Computed values

When a nearest-neighbor N_O–H_i pair in cubic O3Sc2 [Ia-3] is calculated with PBE0, the (0/3+) level relative to the valence band maximum is 1.73 eV and the (2−/0) level relative to the valence band maximum is 5.05 eV.
When Mg_In in CuGeInSe4 [I-4] is calculated with HSE06, the (−/0) level relative to the valence band maximum is 0.07 eV and the (−/0) level's depth below the conduction band minimum is 1.67 eV.
We ran r2SCAN with HSE06 band edges on v_Ge in GeLi4O4 [Cmcm] (remark: further charges may be stable) and found that its (2+/3+) level relative to the valence band maximum is 0.08 eV, its (2+/3+) level's depth below the conduction band minimum is 6.11 eV, its (+/2+) level relative to the valence band maximum is 1.64 eV, its (+/2+) level's depth below the conduction band minimum is 4.55 eV, its (0/+) level relative to the valence band maximum is 1.81 eV and its (0/+) level's depth below the conduction band minimum is 4.38 eV.
We ran HSE06 on N_O in BeCd2O3 [Cmc2_1] (site 8b, x/a = 0.14, y/b = 0.19, z/c = 0.55) and found that its (0/+) level relative to the valence band maximum is 0.78 eV, its (0/+) level's depth below the conduction band minimum is 1.37 eV, its (−/0) level relative to the valence band maximum is 1.57 eV and its (−/0) level's depth below the conduction band minimum is 0.58 eV.
We ran HSE06 on H_i in PbFCl-type ClFSr and found that its (−/+) level relative to the valence band maximum is 4.59 eV and its (−/+) level's depth below the conduction band minimum is 2.77 eV.
When As_Se in Al3As2CuSe2 [P-4m2] is calculated with r2SCAN with HSE06 band edges, the (−/0) level relative to the valence band maximum is 0.43 eV and the (−/0) level's depth below the conduction band minimum is 1.59 eV.
When Mn_Zn in cation-ordered wurtzite N4WZn3 (site 4b, x/a = 0.25, y/b = 0.33, z/c = 0.5) is calculated with r2SCAN with HSE06 band edges, the (−/0) level relative to the valence band maximum is 3.69 eV.
When Ni_Mg in Be2MgS3 [Cc] is calculated with HSE06, the (0/+) level relative to the valence band maximum is 0.04 eV, the (0/+) level's depth below the conduction band minimum is 4.07 eV, the (−/0) level relative to the valence band maximum is 2.68 eV and the (−/0) level's depth below the conduction band minimum is 1.43 eV.
When H_i in a-O0.6Sr0.2Ti0.2 (mean of the individual site values) is calculated with r²SCAN (remark: the same calculation in HSE06 failed its lab check; a learned potential made the glass), the (0/+) level relative to the valence band maximum is 3.21 eV, the (−/0) level relative to the valence band maximum is 2.86 eV and the (−/+) level relative to the valence band maximum is 3.03 eV.
When F_S in AgCuS [Pnma] is calculated with r2SCAN with HSE06 band edges, the (−/+) level relative to the valence band maximum is 0.65 eV and the (−/+) level's depth below the conduction band minimum is 0.58 eV.
When v_O in a-O0.7143Nb0.2857 (mean of the individual site values) is calculated with r²SCAN (remark: the same calculation in HSE06 failed its lab check; a learned potential made the glass), the (+/2+) level relative to the valence band maximum is 3.01 eV, the (0/+) level relative to the valence band maximum is 2.87 eV, the (−/0) level relative to the valence band maximum is 3.16 eV and the (0/2+) level relative to the valence band maximum is 2.93 eV.
When Li on Cd's site in BeCdGe2P4 [I-4] is calculated with DD-RSH-CAM, the (−/0) level relative to the valence band maximum is 0.04 eV and the (−/0) level's depth below the conduction band minimum is 1.71 eV.
When O_Te in BiSiTe3 [R-3] is calculated with r2SCAN+rVV10 with HSE06 band edges, the (−/0) level relative to the valence band maximum is 1.14 eV and the (−/0) level's depth below the conduction band minimum is 0.10 eV.
We ran r2SCAN with HSE06 band edges on v_F in F3Ir [R-3c] (remark: further charges may be stable) and found that its (−/0) level relative to the valence band maximum is 1.62 eV and its (−/0) level's depth below the conduction band minimum is 1.60 eV.
When a nearest-neighbor Hf_Ge–v_Ge pair in α-quartz GeO2 [P3_121] is calculated with PBE0 (remark: the host may rearrange around Hf_Ge–v_Ge(+2); the host may rearrange around Hf_Ge–v_Ge(+1); a lower state of Hf_Ge–v_Ge(+2) may be missing), the (+/2+) level relative to the valence band maximum is 0.72 eV.
When S_F in BFMg2O3 [Pnma] is calculated with r2SCAN with HSE06 band edges (remark: further charges may be stable), the (+/3+) level relative to the valence band maximum is 1.02 eV, the (+/3+) level's depth below the conduction band minimum is 5.52 eV, the (0/+) level relative to the valence band maximum is 1.89 eV, the (0/+) level's depth below the conduction band minimum is 4.65 eV, the (−/0) level relative to the valence band maximum is 2.47 eV and the (−/0) level's depth below the conduction band minimum is 4.07 eV.
When Cu_Ta in a-O0.7143Ta0.2857 (mean of the individual site values) is calculated with HSE06 (remark: this method failed its lab check; a learned potential made the glass), the (3−/2−) level relative to the valence band maximum is 1.62 eV, the (3−/2−) level's depth below the conduction band minimum is 3.26 eV, the (4−/3−) level relative to the valence band maximum is 4.09 eV, the (4−/3−) level's depth below the conduction band minimum is 0.79 eV, the (3−/−) level relative to the valence band maximum is 1.94 eV and the (3−/−) level's depth below the conduction band minimum is 2.94 eV.
We ran r2SCAN+rVV10 with HSE06 band edges on Fe_Sr in rock-salt SrTe and found that its (0/+) level relative to the valence band maximum is 0.51 eV, its (0/+) level's depth below the conduction band minimum is 1.94 eV, its (−/0) level relative to the valence band maximum is 1.68 eV and its (−/0) level's depth below the conduction band minimum is 0.76 eV.
When Li on Zn's site next to a vacancy of Zn in zinc-blende ZnSe [F-43m] is calculated with r²SCAN (remark: Li_Zn–v_Zn can rearrange into a lower defect), the (2−/−) level relative to the valence band maximum is 0.58 eV and the (3−/2−) level relative to the valence band maximum is 1.03 eV.
We ran HSE06 on In on N's site in wurtzite InN [P63mc] (remark: further charges may be stable) and found that its (0/+) level relative to the valence band maximum is 0.67 eV and its (0/+) level's depth below the conduction band minimum is 0.00 eV.
When Al_Mg in MgS5Zn4 [P3m1] (at (0, 0, 0.2), Wyckoff 1a) is calculated with HSE06, the (0/+) level relative to the valence band maximum is 3.40 eV and the (0/+) level's depth below the conduction band minimum is 0.05 eV.
We ran HSE06 on C on P's site in HgIn4P4S [R3m] (site 3a at 0 0 0.25) and found that its (0/+) level relative to the valence band maximum is 0.03 eV, its (0/+) level's depth below the conduction band minimum is 1.14 eV, its (−/0) level relative to the valence band maximum is 0.04 eV and its (−/0) level's depth below the conduction band minimum is 1.13 eV.
When Al_Mg in Mg3Te4Zn [P-43m] is calculated with HSE06, the (−/+) level relative to the valence band maximum is 2.63 eV and the (−/+) level's depth below the conduction band minimum is 0.19 eV.
When Li on Mg's site in MgAl2TiO6 [R3] is calculated with DD-RSH-CAM (remark: further charges may be stable), the (−/0) level relative to the valence band maximum is 1.97 eV and the (−/0) level's depth below the conduction band minimum is 5.09 eV.